DFT results

Q: What does DFT (r2SCAN) give for Al2ZnCuIr2Zr3 in No. 38 (remark: metallic, and in good metals electrons carry most of the heat)?
A: The ratio of bulk to shear moduli (K/G) is 2.55, the vl is 5.13 km/s, the transverse elastic wave velocity vt is 2.60 km/s, the mean sound velocity vm is 2.92 km/s, the TD is 338 K and the κph,min is 0.87 W m⁻¹ K⁻¹.

Q: What does DFT (r2SCAN) give for Mg14CuCaO16 in No. 123?
A: The ratio of bulk to shear moduli (K/G) is 1.34, the vl is 9.24 km/s, the transverse elastic wave velocity vt is 5.65 km/s, the mean sound velocity vm is 6.23 km/s, the TD is 872 K and the κph,min is 2.5 W m⁻¹ K⁻¹.